Computed values

r²SCAN gives Y4Rh9Ge5 (space group R-3m) a temperature coefficient of resistivity at room temperature of 0.35 % per K, a specific electrical resistance at 77 K of 9.1 uOhm cm, an electrical resistivity ρ at room temperature of a 8 nm wire oriented along the most favourable of the three axes of 30 uOhm cm, a current-weighted electron mean free path at room temperature of 4.1 nm, a Drude scattering time τ at room temperature of 8.5 fs and an electronic thermal conductivity from the Wiedemann–Franz law at room temperature of 15 W/(m K).